Simulation summary

According to r2SCAN meta-GGA, MgZr3NiIr2Al2 (space group Amm2) has a mean imaginary part of the interband dielectric function from 800 to 2500 nm of 38.

At the r2SCAN meta-GGA level, MnFe2SnN (space group P4/mmm) shows a mean imaginary part of the interband dielectric function from 800 to 2500 nm of 25.

According to r2SCAN meta-GGA, CaY2CSb (space group P4/mmm) has a mean imaginary part of the interband dielectric function from 800 to 2500 nm of 11.

According to r2SCAN meta-GGA, YMnSi (space group P4/nmm) has a mean imaginary part of the interband dielectric function from 800 to 2500 nm of 23.